DFT results

1. K4As2Se5 (P21/c): r2SCAN+rVV10 electron effective mass 3.80 m_e
2. MoN4Na2Si (I-4), +1.5% (001) biaxial strain: vdW-DF-C09 electron effective mass 1.78 m_e
3. Au2Rb3Sb2Tl (Pm): r2SCAN+rVV10 electron effective mass 0.61 m_e
4. As2CsMg4Sb (P4/mmm): r2SCAN+rVV10 electron effective mass 0.32 m_e
5. AgLaSe2 (P21/c): r2SCAN+rVV10 electron effective mass 0.37 m_e
6. C8H4Cr2S8P2 (Cmce): mBEEF (remark: doubtful) electron effective mass 4.26 m_e
7. Li8Se6U (R-3): r²SCAN electron effective mass 14.00 m_e
8. Li2VO(SO4)2 (I4cm): r2SCAN+U electron effective mass 8.90 m_e